DFT (r2SCAN) gives the (111) surface of Mn3Pd7 (C2/m) a surface energy γ of 1.79 J m⁻².

DFT (r2SCAN) predicts that the Al2SiTe(210) surface (No. 33) has a surface energy γ of 0.67 J m⁻².